PBEsol+DMFT gives AuCoSe$_{2}$ [P6$_{3}$/mmc, No. 194] a Sommerfeld constant of 1.864 mJ/(mol K²).
r²SCAN gives TiMnPt$_{6}$ [P6$_{3}$/mmc, No. 194] a distance to the convex hull of 43 meV atom⁻¹, a cohesive energy of 5.95 eV atom⁻¹, an electronic density of states at the Fermi level N(E$_{F}$) of 0.80 per eV per atom, a band-structure Sommerfeld coefficient γ$_{band}$ of 15.12 mJ/(mol K²), a volumetric mass density of 17.59 g/cm³ and a formation energy E$_{f}$ calculated with spin–orbit coupling (SOC) of -0.683 eV atom⁻¹.
r²SCAN predicts that PdCuAu$_{5}$ [Cmmm, No. 65] has a distance to the convex hull of 101 meV atom⁻¹, a cohesive energy of 3.56 eV atom⁻¹, an electronic density of states at the Fermi level N(E$_{F}$) of 0.31 per eV per atom, a band-structure Sommerfeld coefficient γ$_{band}$ of 5.11 mJ/(mol K²), a volumetric mass density of 15.41 g/cm³ and a formation energy E$_{f}$ calculated with spin–orbit coupling (SOC) of 0.021 eV atom⁻¹.
r²SCAN gives Ta$_{2}$Nb$_{5}$Ga [I4/mmm, No. 139] a distance to the convex hull of 92 meV atom⁻¹, a cohesive energy of 6.42 eV atom⁻¹, an electronic density of states at the Fermi level N(E$_{F}$) of 1.18 per eV per atom, a band-structure Sommerfeld coefficient γ$_{band}$ of 22.24 mJ/(mol K²), a volumetric mass density of 10.47 g/cm³ and a formation energy E$_{f}$ calculated with spin–orbit coupling (SOC) of -0.057 eV atom⁻¹.
r²SCAN predicts that SrMg$_{16}$Al$_{12}$ [R3m, No. 160] has a distance to the convex hull of 24 meV atom⁻¹, a cohesive energy of 2.53 eV atom⁻¹, an electronic density of states at the Fermi level N(E$_{F}$) of 0.31 per eV per atom, a band-structure Sommerfeld coefficient γ$_{band}$ of 21.2 mJ/(mol K²) and a volumetric mass density of 2.25 g/cm³.
r²SCAN gives TiRu3P2 [Pmc21] a distance to the convex hull of 0.0 meV atom⁻¹, a cohesive energy of 5.89 eV atom⁻¹, an electronic density of states at the Fermi level N(E$_{F}$) of 0.27 per eV per atom, a band-structure Sommerfeld coefficient γ$_{band}$ of 3.90 mJ/(mol K²) and a volumetric mass density of 8.54 g/cm³.
r²SCAN predicts that Y2Cu3ZnGa4 [P-4m2] has a distance to the convex hull of 0.0 meV atom⁻¹, a cohesive energy of 3.78 eV atom⁻¹, an electronic density of states at the Fermi level N(E$_{F}$) of 0.36 per eV per atom, a band-structure Sommerfeld coefficient γ$_{band}$ of 8.4 mJ/(mol K²) and a volumetric mass density of 6.95 g/cm³.
r2SCAN+U gives Cs$_{3}$Co$_{2}$F$_{9}$ [C2/c, No. 15] an isochoric heat capacity C$_{V}$ at T = 50 K of 108 J/(mol K), an isochoric heat capacity C$_{V}$ at T = 100 K of 192 J/(mol K), an isochoric heat capacity C$_{V}$ at T = 200 K of 276 J/(mol K), an isochoric heat capacity C$_{V}$ at T = 298 K of 309 J/(mol K), an isochoric heat capacity C$_{V}$ at T = 600 K of 337 J/(mol K) and an isochoric heat capacity C$_{V}$ at T = 1000 K of 344 J/(mol K).
r²SCAN predicts that MnPtCuZn [F-43m] has a distance to the convex hull of 74 meV atom⁻¹, a cohesive energy of 3.94 eV atom⁻¹, an electronic density of states at the Fermi level N(E$_{F}$) of 0.28 per eV per atom, a band-structure Sommerfeld coefficient γ$_{band}$ of 2.60 mJ/(mol K²), a volumetric mass density of 11.52 g/cm³ and a formation energy E$_{f}$ calculated with spin–orbit coupling (SOC) of -0.356 eV atom⁻¹.
r²SCAN gives La$_{2}$RuZn [P2$_{1}$/m, No. 11] a distance to the convex hull of 68 meV atom⁻¹, a cohesive energy of 4.22 eV atom⁻¹, an electronic density of states at the Fermi level N(E$_{F}$) of 0.76 per eV per atom, a band-structure Sommerfeld coefficient γ$_{band}$ of 7.16 mJ/(mol K²) and a volumetric mass density of 7.26 g/cm³.
r²SCAN gives Mg$_{2}$MnIr$_{5}$B$_{2}$ [P4/mbm, No. 127] a distance to the convex hull of 0.0 meV atom⁻¹, a cohesive energy of 5.99 eV atom⁻¹, an electronic density of states at the Fermi level N(E$_{F}$) of 0.28 per eV per atom, a band-structure Sommerfeld coefficient γ$_{band}$ of 6.7 mJ/(mol K²), a volumetric mass density of 13.96 g/cm³ and a formation energy E$_{f}$ calculated with spin–orbit coupling (SOC) of -0.509 eV atom⁻¹.
r2SCAN+U predicts that Sr$_{3}$Fe$_{2}$O$_{4}$Cl$_{2}$ [I4/mmm, No. 139] has an isochoric heat capacity C$_{V}$ at T = 50 K of 55 J/(mol K), an isochoric heat capacity C$_{V}$ at T = 100 K of 140 J/(mol K), an isochoric heat capacity C$_{V}$ at T = 200 K of 214 J/(mol K), an isochoric heat capacity C$_{V}$ at T = 298 K of 242 J/(mol K), an isochoric heat capacity C$_{V}$ at T = 600 K of 265 J/(mol K) and an isochoric heat capacity C$_{V}$ at T = 1000 K of 271 J/(mol K).